1. Nb2Rh2GaBi (I-42d): HSE12s (remark: without LO-TO splitting) highest-frequency Γ mode without LO–TO splitting 246 cm-1